Computed values

- ordered Ta0.25Nb0.75Ir2 (P1, triclinic): r2SCAN volume of the unit cell 184.5 Å³, number of atoms in the cell 12
- HfV2H4 (I4_1/a, tetragonal): r2SCAN volume of the unit cell 226.3 Å³, number of atoms in the cell 28
- TaWNb2Si4Sb4 (I4mm, tetragonal): SG4 volume of the unit cell (24 atoms) 422.0 Å³
- YFe11Si (Imm2, orthorhombic): PBEsol volume of the unit cell 312.0 Å³, number of formula units Z 2, volume per atom 12.00 Å³
- LaTi2Ir3 (P6/mmm, hexagonal): r2SCAN volume of the unit cell 110.2 Å³, number of atoms in the cell 6, volume per atom 18.36 Å³
- SrIn2S4 (Cccm): r2SCAN+rVV10 volume of the unit cell 718.2 Å³, number of formula units Z 4
- Al3BP4 (R3m, rhombohedral): r2SCAN volume of the unit cell (hexagonal axes, Z = 3) 441.7 Å³
- Sr2Ag2SeSF2 (P4mm, tetragonal): r2SCAN+rVV10 volume of the unit cell 153.1 Å³, number of atoms in the cell 8, volume per atom 19.14 Å³
- NaCl-type protactinium monocarbide: r2SCAN volume of the unit cell (8 atoms) 131.6 Å³
- rock-salt sodium fluoride (Fm-3m, cubic): rev-vdW-DF2 volume of the unit cell 100.4 Å³, number of formula units Z 4
- cubic perovskite calcium tin oxide: optB88-vdW volume of the unit cell 66.88 Å³, number of formula units Z 1
- MgAu2Sn (P4/mmm, tetragonal): LDA volume of the unit cell (4 atoms) 73.38 Å³
- AgCu4In (F-43m, cubic): PBEsol volume of the unit cell (Z = 4) 332.3 Å³, volume per atom 13.85 Å³
- BaTiP2 (I-42d): r2SCAN volume of the unit cell 445.4 Å³, number of formula units Z 4
- ZnFe2S4 (I-4, tetragonal): r2SCAN volume of the unit cell (Z = 2) 289.0 Å³
- LaYScTl9 (P3m1, trigonal): MACE-MPA-0 (machine-learned potential) volume of the unit cell (Z = 1) 329.2 Å³, volume per atom 27.43 Å³